First-principles data

When CaF2 (Pnma) is calculated with HSE, the cell volume is 150.9 Å³, the number of atoms in the cell is 12 and the volume per atom is 12.57 Å³.